Computed values

UAmS₃ in No. 62 | DFT-r2SCAN | total spin moment per formula unit 9.0 μB